Simulation summary

Formula & Symmetry & Case & Functional & Result \\
\hline
FeNi$_{7}$ & Fm$\bar{3}$m, No. 225 & - & r2SCAN+DMFT at 600 K with a fixed double counting & magnetic ions' share of the states at the poorer edge of the gap by DMFT, taken as 0 if there is no gap or a wide band sets it 0.00 % \\
O$_{4}$VZr & P2/c, No. 13 & double counting: following, bands: r2scan, kelvin: 1200 & r2SCAN+DMFT at 1200 K & magnetic ions' share of the states at the poorer edge of the gap by DMFT, taken as 0 if there is no gap or a wide band sets it 82 % \\
Fe5Ge & P4/mmm & double counting: fixed, bands: pbesol, kelvin: 600 & PBEsol+DMFT at 600 K with a fixed double counting & magnetic ions' share of the states at the poorer edge of the gap by DMFT, taken as 0 if there is no gap or a wide band sets it 0.00 %; mean lasting moment of the Fe atoms by DMFT 1.69 μB \\
BCoNi$_{2}$ & Pnma, No. 62 & double counting: fixed, bands: r2scan, kelvin: 600 & r2SCAN+DMFT at 600 K with a fixed double counting & magnetic ions' share of the states at the poorer edge of the gap by DMFT, taken as 0 if there is no gap or a wide band sets it 0.00 % \\
Fe$_{3}$GaZr$_{2}$ & P6$_{3}$/mmc, No. 194 & - & r2SCAN+DMFT at 600 K with a fixed double counting & magnetic ions' share of the states at the poorer edge of the gap by DMFT, taken as 0 if there is no gap or a wide band sets it 0.00 % \\
B$_{3}$Co$_{3}$CrMn$_{2}$ & Pmma, No. 51 & double counting: fixed, bands: r2scan, kelvin: 600 & r2SCAN+DMFT at 600 K with a fixed double counting & magnetic ions' share of the states at the poorer edge of the gap by DMFT, taken as 0 if there is no gap or a wide band sets it 0.00 % \\
Fe$_{8}$Nb$_{3}$Y & P3m1, No. 156 & double counting: fixed, bands: pbesol, kelvin: 600 & PBEsol+DMFT at 600 K with a fixed double counting & magnetic ions' share of the states at the poorer edge of the gap by DMFT, taken as 0 if there is no gap or a wide band sets it 0.00 % \\
Cr$_{5}$N$_{4}$Zn & Cmcm, No. 63 & double counting: following, bands: r2scan, kelvin: 600 & r2SCAN+DMFT at 600 K & magnetic ions' share of the states at the poorer edge of the gap by DMFT, taken as 0 if there is no gap or a wide band sets it 0.00 % \\
Co$_{8}$Ir & I4/mmm, No. 139 & - & PBEsol+DMFT at 600 K with a fixed double counting & magnetic ions' share of the states at the poorer edge of the gap by DMFT, taken as 0 if there is no gap or a wide band sets it 0.00 % \\
Ni$_{8}$Pt$_{3}$Zn & P4/mmm, No. 123 & double counting: fixed, kelvin: 600 & PBEsol+DMFT at 600 K with a fixed double counting & magnetic ions' share of the states at the poorer edge of the gap by DMFT, taken as 0 if there is no gap or a wide band sets it 0.00 % \\
ullmannite-type PdSSb & - & - & PBEsol+DMFT at 600 K with a fixed double counting & magnetic ions' share of the states at the poorer edge of the gap by DMFT, taken as 0 if there is no gap or a wide band sets it 0.00 % \\
FeCo3Al2 & P4/mmm & - & r2SCAN+DMFT at 600 K with a fixed double counting & magnetic ions' share of the states at the poorer edge of the gap by DMFT, taken as 0 if there is no gap or a wide band sets it 0.00 % \\
GeNV$_{2}$ & P6$_{3}$/mmc, No. 194 & double counting: fixed, bands: pbesol, kelvin: 600 & PBEsol+DMFT at 600 K with a fixed double counting & magnetic ions' share of the states at the poorer edge of the gap by DMFT, taken as 0 if there is no gap or a wide band sets it 0.00 % \\
Ti6Ga2N & P4/mmm & - & r2SCAN+DMFT at 600 K with a fixed double counting & magnetic ions' share of the states at the poorer edge of the gap by DMFT, taken as 0 if there is no gap or a wide band sets it 0.00 % \\
AsB$_{4}$C$_{4}$Ca$_{3}$Fe$_{2}$P & Aea2, No. 41 & double counting: fixed, bands: pbesol, kelvin: 600 & PBEsol+DMFT at 600 K with a fixed double counting & magnetic ions' share of the states at the poorer edge of the gap by DMFT, taken as 0 if there is no gap or a wide band sets it 0.00 % \\
NaO$_{4}$V$_{2}$ & Pmmn, No. 59 & - & PBEsol+DMFT at 600 K & magnetic ions' share of the states at the poorer edge of the gap by DMFT, taken as 0 if there is no gap or a wide band sets it 37 % \\
LaPd$_{5}$ & P6/mmm, No. 191 & double counting: fixed, bands: pbesol, kelvin: 600 & PBEsol+DMFT at 600 K with a fixed double counting & magnetic ions' share of the states at the poorer edge of the gap by DMFT, taken as 0 if there is no gap or a wide band sets it 0.00 % \\
AlFe$_{8}$ & I4/mmm, No. 139 & - & r2SCAN+DMFT at 600 K with a fixed double counting & magnetic ions' share of the states at the poorer edge of the gap by DMFT, taken as 0 if there is no gap or a wide band sets it 0.00 %; mean lasting moment of the Fe atoms by DMFT 1.64 μB \\
åkermanite-type Ba$_{2}$CoGe$_{2}$O$_{7}$ & - & double counting: following, bands: pbesol, kelvin: 300 & PBEsol+DMFT at 300 K & magnetic ions' share of the states at the poorer edge of the gap by DMFT, taken as 0 if there is no gap or a wide band sets it 1 % \\
MoFe2 Laves phase & P63/mmc & - & r2SCAN+DMFT at 600 K with a fixed double counting & magnetic ions' share of the states at the poorer edge of the gap by DMFT, taken as 0 if there is no gap or a wide band sets it 0.00 % \\
Al$_{9}$Co$_{3}$Y$_{2}$ & Cmcm, No. 63 & - & r2SCAN+DMFT at 600 K with a fixed double counting & magnetic ions' share of the states at the poorer edge of the gap by DMFT, taken as 0 if there is no gap or a wide band sets it 0.00 % \\
Fe$_{3}$Mo$_{4}$Ti & R$\bar{3}$m, No. 166 & double counting: fixed, kelvin: 600 & PBEsol+DMFT at 600 K with a fixed double counting & magnetic ions' share of the states at the poorer edge of the gap by DMFT, taken as 0 if there is no gap or a wide band sets it 0.00 % \\
VCo3 & Pm-3m & double counting: fixed, bands: r2scan, kelvin: 600 & r2SCAN+DMFT at 600 K with a fixed double counting & magnetic ions' share of the states at the poorer edge of the gap by DMFT, taken as 0 if there is no gap or a wide band sets it 0.00 % \\
AlC$_{2}$Mn$_{6}$Nb & Fm$\bar{3}$m, No. 225 & double counting: fixed, bands: pbesol, kelvin: 600 & PBEsol+DMFT at 600 K with a fixed double counting & magnetic ions' share of the states at the poorer edge of the gap by DMFT, taken as 0 if there is no gap or a wide band sets it 0.00 % \\